DFT results

formula; symmetry; theory; result
zinc-blende indium antimonide; #216; PET-OMAD-S (machine-learned potential); "cell volume 276.8 Å³; number of atoms in the cell 8"
Ca4Ga2Al; R-3m; r²SCAN; cell volume V (hexagonal axes, 21 atoms) 583.2 Å³
rock-salt ytterbium monoselenide; -; r2SCAN+rVV10, at 300 K with vibrations; unit-cell volume (8 atoms) 196.0 Å³
Cd6SSe5; #156; r²SCAN; "unit cell volume (Z = 1) 340.0 Å³; volume per atom 28.33 Å³"
AlPd6Sb; #38; r²SCAN; cell volume V (Z = 6) 736.7 Å³
BaSbPO2; #123; GGA-PBEsol; volume of the unit cell (5 atoms) 90.76 Å³
PtCo3; #139; MACE-MPA-0 (machine-learned potential); "unit cell volume 196.3 Å³; number of atoms in the cell 16"
CuK5Sb2; #166; GGA-PBEsol; unit cell volume (hexagonal axes, Z = 3) 836.7 Å³